First-principles data

When GaSbSeTe2 in Cm is calculated with r2SCAN+D3(BJ), the unit-cell volume is 300.7 Å³ and the number of formula units Z is 2.